Formula, Symmetry, Method, Result
tetragonal NaHS, I4/m, PBEsol, unit cell volume (Z = 8) 397.3 Å³
trigonal ordered Hg0.5Zn0.5Se0.5Te0.5, P3m1, PET-OMat-S (machine-learned potential), conventional cell volume 361.2 Å³; number of atoms in the cell 12
tetragonal MgNiO2, P4/mmm, PBE, unit-cell volume 37.44 Å³; number of formula units Z 1
monoclinic Tl2NiCo3F12, C2/m, r2SCAN+U, unit cell volume (Z = 2) 543.6 Å³; volume per atom 15.10 Å³
monoclinic Ba2Ag(PO4)2, C2/m, r2SCAN, conventional cell volume (Z = 2) 433.9 Å³
hexagonal Mg2Ni3In, P63/mmc, r2SCAN, volume of the conventional unit cell (12 atoms) 178.9 Å³
cubic AgSn2, Fm-3m, OFR2, conventional cell volume (12 atoms) 298.2 Å³; volume per atom 24.85 Å³
SrSn3Se4, Pm-3m, LDA, cell volume V 212.6 Å³; number of formula units Z 1